First-principles data

Boltzmann equation in the hybrid HSE06 predicts that MnNiO₇P₂ [No. 5] (temperature: 300) has an average phonon linewidth as a percentage of frequency at 300 K from a BTE calculation at the HSE06 level of 8.85 %.